DFT results

We ran r2SCAN+rVV10 shifted to the HSE06 gap on Cs₃NaAg₂P₂ in #6 and found that its refractive index at 589 nm (at 32° from a) is 2.78, its refractive index at 589 nm (at 46° from c) is 3.44 and its refractive index at 589 nm (along b) is 3.75. We ran r2SCAN+rVV10 shifted to the HSE06 gap on RbLi₂BiCl₆ in #148 and found that its refractive index at 589 nm (across c) is 1.82 and its refractive index at 589 nm (along c) is 1.78. We ran r2SCAN+rVV10 shifted to the HSE06 gap on BaHfCl₆ in #15 and found that its refractive index at 589 nm (at 43° from c) is 1.84, its refractive index at 589 nm (along b) is 1.84 and its refractive index at 589 nm (at 45° from a) is 1.87. When LiAc₄Ti₃O₁₂ in #2 is calculated with r2SCAN+U shifted to the HSE06 gap, the refractive index at 589 nm (at 39° from b) is 1.96, the refractive index at 589 nm (at 6° from c) is 2.52 and the refractive index at 589 nm (at 40° from a) is 2.85. Experimentally, CuGaSe2 (I-42d) has a refractive index of 2.958 (chalcopyrite, at 780 nm, in the basal plane) and a refractive index of 2.751 (chalcopyrite, at 2000 nm, along c). When chalcopyrite CuGaSe2 in I-42d is calculated with r2SCAN shifted to the HSE06 gap, the refractive index at 589 nm (across c) is 3.20 and the refractive index at 589 nm (along c) is 3.13. When LaAlF₆ in #166 is calculated with r2SCAN shifted to the HSE06 gap, the refractive index at 589 nm (across c) is 1.51 and the refractive index at 589 nm (along c) is 1.52. When C₁₈H₃₄N₄NiO₁₄ in #2 is calculated with r2SCAN+rVV10 shifted to the HSE06 gap, the refractive index at 589 nm (at 17° from a) is 1.49, the refractive index at 589 nm (at 15° from c) is 1.69 and the refractive index at 589 nm (at 12° from b) is 1.80. When YSb₃Te₆ in #11 is calculated with r2SCAN+rVV10 shifted to the HSE06 gap, the refractive index at 589 nm (along b) is 4.82, the refractive index at 589 nm (at 31° from a) is 4.86 and the refractive index at 589 nm (at 12° from c) is 5.31. We ran r2SCAN shifted to the HSE06 gap on BaGe2P2 in P42mc and found that its refractive index at 589 nm (across c) is 4.27 and its refractive index at 589 nm (along c) is 3.97. When Sr₂CoSbO₆ in #12 is calculated with r2SCAN+U shifted to the HSE06 gap, the refractive index at 589 nm (along b) is 2.12, the refractive index at 589 nm (at 3° from c) is 2.13 and the refractive index at 589 nm (nearly perpendicular to the bc plane) is 2.39. We ran r2SCAN shifted to the HSE06 gap on CsCaP₃O₉ in #62 and found that its refractive index at 589 nm (along a) is 1.54, its refractive index at 589 nm (along b) is 1.52 and its refractive index at 589 nm (along c) is 1.53. When Na₃Ba₂US₆ in #12 is calculated with r2SCAN+rVV10 shifted to the HSE06 gap, the refractive index at 589 nm (perpendicular to the ab plane) is 2.18, the refractive index at 589 nm (along b) is 2.25 and the refractive index at 589 nm (along a) is 2.26. We ran r2SCAN+U shifted to the HSE06 gap on Mo2O2(PO4)(P2O7) in P-1 and found that its refractive index at 589 nm (at 11° from a) is 1.97, its refractive index at 589 nm (nearly perpendicular to the ab plane) is 1.99 and its refractive index at 589 nm (at 25° from b) is 2.08. When Mg3FeO4 in P21/m is calculated with r2SCAN+U shifted to the HSE06 gap, the refractive index at 589 nm (at 23° from c) is 1.84, the refractive index at 589 nm (along b) is 1.85 and the refractive index at 589 nm (at 34° from a) is 1.86. We ran r2SCAN+U shifted to the HSE06 gap on KCe₃Br₈ in #12 and found that its refractive index at 589 nm (along c) is 1.80, its refractive index at 589 nm (along b) is 1.93 and its refractive index at 589 nm (perpendicular to the bc plane) is 2.22. We ran r2SCAN+rVV10 shifted to the HSE06 gap on Na₃Tl₃SnCl₈ in #166 and found that its refractive index at 589 nm (across c) is 1.95 and its refractive index at 589 nm (along c) is 1.99.